Calculated properties

| Crystal | Space group | Case | experiment | Functional | Result |
|---|---|---|---|---|---|
| AgLiSi2 | P-6m2 | - | - | MACE-MPA-0 (machine-learned potential) | frequency of the lowest Γ-point optical mode (negative values denote imaginary frequencies) -37.75 cm^-1 |
| AgCaSCl | R-3m | in the unit cell of CaAgSeCl | - | HSE06+D3 | frequency of the lowest Γ-point optical mode (negative values denote imaginary frequencies) 46.28 cm^-1 |
| RhYLiP | F-43m | - | - | PET-MAD-S 1.6 (machine-learned potential) | frequency of the lowest Γ-point optical mode (negative values denote imaginary frequencies) 120.5 cm^-1 |
| SnAg2CuTe4 | I-42m | - | - | r²SCAN | frequency of the lowest Γ-point optical mode (negative values denote imaginary frequencies) 44.19 cm^-1 |
| MgFeF6 | R-3 | - | - | PET-OMat-S (machine-learned potential) | frequency of the lowest Γ-point optical mode (negative values denote imaginary frequencies) 98.51 cm^-1 |
| Mg6SSe2Te3 | Pm | +2.4% biaxial strain in the (100) plane | - | PBEsol | frequency of the lowest Γ-point optical mode (negative values denote imaginary frequencies) 36.53 cm^-1; relative permittivity εr (electronic contribution, averaged over directions) 5.259; isotropically averaged refractive index n(λ → ∞) 2.293 |
| ordered In0.5Ga0.5P0.5As0.5 | P3m1 | +1.6% (10-10) biaxial strain | - | GFN1-xTB (tight binding) | frequency of the lowest Γ-point optical mode (negative values denote imaginary frequencies) 28.14 cm^-1 |
| chalcopyrite AGS | - | +1.5% [001] uniaxial strain, lateral dimensions fixed | unstrained AgGaS2 (chalcopyrite, I-42d): electronic permittivity = 5.7, refractive index = 2.4 | r²SCAN | frequency of the lowest Γ-point optical mode (negative values denote imaginary frequencies) 36.88 cm^-1; relative permittivity εr (electronic contribution, averaged over directions) 6.248; isotropically averaged refractive index n(λ → ∞) 2.500 |